[r²SCAN+rVV10] monoclinic Pb4(CO3)Cl6·H2O (P2_1/m), neutral V_Pb, lattice site 2e, (x, y, z) = (0.25, 0.25, 0.99), at the Pb-rich chemical potential: E_f = 5.10 eV
[r²SCAN+rVV10] γ-O2Se: lattice vibrational free energy at 50 K = 67 meV/atom, lattice vibrational free energy at 100 K = 64 meV/atom, lattice vibrational free energy at 200 K = 52 meV/atom, lattice vibrational free energy at 298 K = 32 meV/atom, lattice vibrational free energy at 600 K = -64 meV/atom, lattice vibrational free energy at 1000 K = -247 meV/atom